First-principles data

We ran HSE06 with spin-orbit coupling on α-zirconium nitride chloride (No. 59) and found that its excess of the least direct gap over the band gap by HSE06 with spin-orbit coupling is 0.00 eV and its narrowing of HSE06's band gap by spin-orbit coupling is 0.00 eV.